When V2Se3S in Pm is calculated with r2SCAN + spin-orbit coupling, the spin magnetisation is 0.22 T.
When tetragonal Pd₄RhSr₂Sb₃ in P4̄m2 is calculated with DFT-r2SCAN, the formation energy is -0.68 eV per atom.
When rhombohedral MgCr₃S₆O₂₄ in R3 is calculated with r2SCAN+U, the nearest neighbours (S–O) is 1.44 Å, the nearest neighbours (Cr–O) is 1.90 Å and the nearest neighbours (Mg–O) is 2.03 Å.
When tetragonal SnMgCu₂Te₄ in I4̄2m is calculated with DFT-r2SCAN, the lattice thermal conductivity in its best direction at 300 K by the Boltzmann equation in r2SCAN is 6.43 W/(m K).
When conduction electrons in hexagonal AgErGe in P6̄2m is calculated with DFT-HSE06, the Seebeck coefficient at 600 K (doping 1e+18 per cm³) is -18 μV/K, the Seebeck coefficient at 600 K (doping 1e+19 per cm³) is -19 μV/K, the Seebeck coefficient at 600 K (doping 1e+20 per cm³) is -24 μV/K and the Seebeck coefficient at 600 K (doping 1e+21 per cm³) is -30 μV/K.
When Be2SiO4 in R-3 (temperature: 300) is calculated with Boltzmann equation in PET-MAD, on a structure that the potential relaxed and DFT didn't, the share of the lattice thermal conductivity that is tunnelling between modes at 300 K by the Boltzmann equation in a learned potential is 1.50 %, the share of the heat-carrying phonons' scattering that is by four-phonon collisions at 300 K by the Boltzmann equation in a learned potential is 2.6 %, the free path beyond which half of the heat is carried at 300 K by the Boltzmann equation in a learned potential is 178.0 nm, the lattice thermal conductivity along a at 300 K by the Boltzmann equation in a learned potential is 49.46 W/(m K), the lattice thermal conductivity along b at 300 K by the Boltzmann equation in a learned potential is 49.46 W/(m K) and the lattice thermal conductivity along c at 300 K by the Boltzmann equation in a learned potential is 81.01 W/(m K).
When Zn on Sc's site in FrSc(SeO4)2 in P-3 is calculated with r2SCAN with HSE06 band edges (remark: further charges may be stable), the zero phonon line (electron capture at charge 0) is 4.32 eV, the relaxation energy (electron capture at charge 0) is 1.57 eV, the mean phonon energy (electron capture at charge 0) is 53 meV, the lower bound on the Huang Rhys factor (electron capture at charge 0) is 29.4, the classical barrier to nonradiative capture (electron capture at charge 0) is 1.20 eV and the emission peak if radiative (electron capture at charge 0) is 2.75 eV.
We ran r2SCAN+rVV10 on non-crystalline Si₃N₂OH₄ (2.102 g/cm3) (remark: a learned potential made the glass; this method failed its lab check; its conductivities tend to be low) and found that its Allen-Feldman thermal conductivity (600 K) is 0.766 W/(m K).
When rhombohedral HgCd₃S₂Se₂ in R3m (-0.8% (112̄0) biaxial strain) is calculated with Stillinger-Weber (force field), the energy relative to the unstrained cell is 1.244 meV/atom and the mean in-plane stress, positive in tension is -0.936 GPa.
When rhombohedral Zn₁₆PtSc₂ in R3m is calculated with DFT-r2SCAN, the colour CIELAB (L*) is 79, the colour CIELAB (a*) is 2, the colour CIELAB (b*) is -1 and the colour CIELAB (C*) is 2.
We ran DFT-r2SCAN on monoclinic CsRbCl₂O₆ in C2/c and found that its distance to the next valence band is 0.00 eV.
We ran r2SCAN+U on orthorhombic NiAg₂F₄ in Pbam and found that its magnon bandwidth is 2.7 meV and its slowest magnon speed is 0.17 km/s.